La3Zn2In3 (Cmcm) / r2SCAN / energy above the convex hull 32 meV/atom / cohesive energy 3.32 eV per atom / density of states at the Fermi level 0.41 per eV per atom / unrenormalized Sommerfeld coefficient γ_0 7.76 mJ/(mol K²) / mass density 6.82 g/cm3
cubic Ta6VPt (Pm-3) / r2SCAN / energy above the convex hull 16 meV/atom / cohesive energy 7.53 eV per atom / density of states at the Fermi level 0.82 per eV per atom / unrenormalized Sommerfeld coefficient γ_0 15.44 mJ/(mol K²) / mass density 16.06 g/cm3 / formation energy E_f calculated with spin–orbit coupling (SOC) -0.272 eV per atom
melt-quenched amorphous 18.3La2O3–81.7TeO2 (mol%) / r2SCAN+rVV10 (remark: a learned potential made the glass) / lattice vibrational entropy at 300 K 3.07 k_B per atom / E_ZPE 58.3 meV/atom
NaCaPt2P2 (Pmc21) / r2SCAN / energy above the convex hull 16 meV/atom / cohesive energy 4.54 eV per atom / density of states at the Fermi level 0.32 per eV per atom / unrenormalized Sommerfeld coefficient γ_0 4.56 mJ/(mol K²) / mass density 7.27 g/cm3 / formation energy E_f calculated with spin–orbit coupling (SOC) -0.974 eV per atom